Calculations on Sn2PdCu4Ag (space group Pmm2, orthorhombic) with DFT (r2SCAN) yield a volume of the conventional unit cell of 121.6 Å³ and a number of formula units Z of 1.